Task: estimate the r2SCAN+rVV10 result for a-(SiO2)0.93(ZrO2)0.07 (remark: a learned potential made the glass).
Answer: Cahill-Pohl minimum thermal conductivity at 300 K 1.0 W/(m K), Cahill-Pohl minimum thermal conductivity at high temperature 1.1 W/(m K), longitudinal speed of sound 5.61 km/s and transverse speed of sound 3.35 km/s